Task: estimate the SevenNet-l3i5 (machine-learned potential) result for Sn4TaGe3 (P3m1).
Answer: unit cell volume 236.6 Å³ and number of formula units Z 1

Task: estimate the DFT (r2SCAN) result for Sc2Ti6N7 (Fm-3m).
Answer: unit cell volume 634.8 Å³, number of formula units Z 4 and volume per atom 10.58 Å³